Sr2Ni3Sb4 (P-4m2) by PBEsol+DMFT => Sommerfeld parameter γ 12.825 mJ/(mol K²)
RaSrSmCu3O6 (P4mm) by r2SCAN => E above hull 17 meV per atom, density of states at the Fermi energy 0.12 per eV per atom, bare Sommerfeld coefficient 3.5 mJ/(mol K²), density 7.01 g/cc, total magnetization excluding 4f moments 0.00 μB per formula unit
Ti6IrSb (Pm-3) by r2SCAN => E above hull 16 meV per atom, cohesive energy 5.24 eV per atom, density of states at the Fermi energy 1.14 per eV per atom, bare Sommerfeld coefficient 21.60 mJ/(mol K²), density 7.54 g/cc, formation enthalpy with spin-orbit coupling -0.516 eV per atom
LaPtGe2 (Immm) by r2SCAN => E above hull 20 meV per atom, cohesive energy 5.33 eV per atom, density of states at the Fermi energy 0.31 per eV per atom, bare Sommerfeld coefficient 2.88 mJ/(mol K²), density 9.53 g/cc, formation enthalpy with spin-orbit coupling -0.985 eV per atom
La2Ni3Al5 (Ibam) by r2SCAN => E above hull 102 meV per atom, cohesive energy 4.51 eV per atom, density of states at the Fermi energy 0.38 per eV per atom, bare Sommerfeld coefficient 9.1 mJ/(mol K²), density 5.39 g/cc
Ti3Co20B6 (Fm-3m) by r2SCAN => molar heat capacity at constant volume at 50 K 64 J/(mol K), molar heat capacity at constant volume at 100 K 273 J/(mol K), molar heat capacity at constant volume at 200 K 510 J/(mol K), molar heat capacity at constant volume at 298 K 606 J/(mol K), molar heat capacity at constant volume at 600 K 690 J/(mol K), molar heat capacity at constant volume at 1000 K 710 J/(mol K)
Ti2PdSn (I4/mmm) by r2SCAN => E above hull 5 meV per atom, cohesive energy 4.70 eV per atom, density of states at the Fermi energy 0.68 per eV per atom, bare Sommerfeld coefficient 6.36 mJ/(mol K²), density 7.72 g/cc, formation enthalpy with spin-orbit coupling -0.521 eV per atom
LaGaSi (P63/mmc) by r2SCAN => E above hull 11 meV per atom, cohesive energy 4.61 eV per atom, density of states at the Fermi energy 0.26 per eV per atom, bare Sommerfeld coefficient 1.86 mJ/(mol K²), density 5.83 g/cc
HfTi2Ga4 (I4/mmm) by r2SCAN => E above hull 8 meV per atom, cohesive energy 4.40 eV per atom, density of states at the Fermi energy 0.61 per eV per atom, bare Sommerfeld coefficient 10.08 mJ/(mol K²), density 8.03 g/cc, formation enthalpy with spin-orbit coupling -0.525 eV per atom
CsLuW2O8 (P2/c) by r2SCAN => molar heat capacity at constant volume at 50 K 59 J/(mol K), molar heat capacity at constant volume at 100 K 116 J/(mol K), molar heat capacity at constant volume at 200 K 187 J/(mol K), molar heat capacity at constant volume at 298 K 227 J/(mol K), molar heat capacity at constant volume at 600 K 274 J/(mol K), molar heat capacity at constant volume at 1000 K 289 J/(mol K)
K2CdAu4S4 (Ibam) by r2SCAN => vib. entropy (50 K) 111 J/(mol K), vib. entropy (100 K) 221 J/(mol K), vib. entropy (200 K) 372 J/(mol K), vib. entropy (298 K) 472 J/(mol K), vib. entropy (600 K) 657 J/(mol K), vib. entropy (1000 K) 795 J/(mol K)
CaAg2In5 (Immm) by r2SCAN => E above hull 59 meV per atom, cohesive energy 2.68 eV per atom, density of states at the Fermi energy 0.33 per eV per atom, bare Sommerfeld coefficient 6.24 mJ/(mol K²), density 7.05 g/cc
Zr2Ti2C3 (C2/m) by r2SCAN => molar heat capacity at constant volume at 50 K 9.8 J/(mol K), molar heat capacity at constant volume at 100 K 44.8 J/(mol K), molar heat capacity at constant volume at 200 K 100.8 J/(mol K), molar heat capacity at constant volume at 298 K 131.6 J/(mol K), molar heat capacity at constant volume at 600 K 161.7 J/(mol K), molar heat capacity at constant volume at 1000 K 169.4 J/(mol K)
Y6Ni2Li3CuAl6 (P-6) by PBEsol+DMFT => Sommerfeld parameter γ 40.36 mJ/(mol K²)
YZrIr4 (F-43m) by r2SCAN => E above hull 81 meV per atom, cohesive energy 7.17 eV per atom, density of states at the Fermi energy 0.63 per eV per atom, bare Sommerfeld coefficient 8.88 mJ/(mol K²), density 15.18 g/cc, formation enthalpy with spin-orbit coupling -0.796 eV per atom
Co5As (Cmmm) by PBEsol+DMFT => Sommerfeld parameter γ 62.52 mJ/(mol K²)
TiTaNi2Al4 (Pmm2) by PBEsol+DMFT => Sommerfeld parameter γ 13.328 mJ/(mol K²)
FeAs, (001)-oriented slab, ≈9 Å thick, As → P substitution at the outermost As sites by PBEsol+DMFT => Sommerfeld parameter γ 18.198 mJ/(mol K²)
V3SiC (Cmcm) by r2SCAN => E above hull 26 meV per atom, cohesive energy 5.89 eV per atom, density of states at the Fermi energy 0.58 per eV per atom, bare Sommerfeld coefficient 6.85 mJ/(mol K²), density 5.59 g/cc
NbCo4Al5 (P4/mmm) by r2SCAN => E above hull 16 meV per atom, cohesive energy 4.83 eV per atom, density of states at the Fermi energy 0.32 per eV per atom, bare Sommerfeld coefficient 7.6 mJ/(mol K²), density 6.20 g/cc
Hf8MnPd3 (P4/mmm) by r2SCAN => E above hull 30 meV per atom, cohesive energy 5.91 eV per atom, density of states at the Fermi energy 0.69 per eV per atom, bare Sommerfeld coefficient 19.6 mJ/(mol K²), density 12.83 g/cc, formation enthalpy with spin-orbit coupling -0.382 eV per atom
MgPt7As2 (I4/mmm) by r2SCAN => E above hull 53 meV per atom, cohesive energy 5.13 eV per atom, density of states at the Fermi energy 0.39 per eV per atom, bare Sommerfeld coefficient 9.2 mJ/(mol K²), density 15.71 g/cc, formation enthalpy with spin-orbit coupling -0.368 eV per atom
Ti6RhIr (Cmmm) by r2SCAN => E above hull 49 meV per atom, cohesive energy 5.59 eV per atom, density of states at the Fermi energy 0.57 per eV per atom, bare Sommerfeld coefficient 10.72 mJ/(mol K²), density 7.71 g/cc, formation enthalpy with spin-orbit coupling -0.509 eV per atom
Sr4Cu2O7 (P21/c) by r2SCAN => vib. entropy (50 K) 18 J/(mol K), vib. entropy (100 K) 79 J/(mol K), vib. entropy (200 K) 204 J/(mol K), vib. entropy (298 K) 304 J/(mol K), vib. entropy (600 K) 510 J/(mol K), vib. entropy (1000 K) 670 J/(mol K)
Ba5Sr (Cmmm) by r2SCAN => E above hull 5 meV per atom, cohesive energy 2.01 eV per atom, density of states at the Fermi energy 0.78 per eV per atom, bare Sommerfeld coefficient 10.98 mJ/(mol K²), density 3.30 g/cc
Fe2Co2Ni (R3m) by PBEsol+DMFT => Sommerfeld parameter γ 82.15 mJ/(mol K²)
La2Rh4Ge3 (Cmce) by r2SCAN => E above hull 79 meV per atom, cohesive energy 5.46 eV per atom, density of states at the Fermi energy 0.42 per eV per atom, bare Sommerfeld coefficient 9.00 mJ/(mol K²), density 9.25 g/cc
NiCu6Zn (P4/mmm) by r2SCAN => E above hull 37 meV per atom, cohesive energy 3.71 eV per atom, density of states at the Fermi energy 0.36 per eV per atom, bare Sommerfeld coefficient 6.72 mJ/(mol K²), density 9.12 g/cc
SrBi2F11 (Ibam) by r2SCAN => E above hull 55 meV per atom, cohesive energy 3.68 eV per atom, density of states at the Fermi energy 0.23 per eV per atom, bare Sommerfeld coefficient 7.7 mJ/(mol K²), density 4.99 g/cc, formation enthalpy with spin-orbit coupling -2.450 eV per atom
LaPt2Cu (R-3m) by r2SCAN => E above hull 101 meV per atom, cohesive energy 5.59 eV per atom, density of states at the Fermi energy 0.43 per eV per atom, bare Sommerfeld coefficient 4.04 mJ/(mol K²), density 12.17 g/cc, formation enthalpy with spin-orbit coupling -0.764 eV per atom
NbPt3 (I4/mmm), -1.2% (001) biaxial strain by PBEsol+DMFT => Sommerfeld parameter γ 5.388 mJ/(mol K²)
Ca4AgGa3 (Pmm2) by r2SCAN => E above hull 27 meV per atom, cohesive energy 2.92 eV per atom, density of states at the Fermi energy 0.61 per eV per atom, bare Sommerfeld coefficient 11.60 mJ/(mol K²), density 3.77 g/cc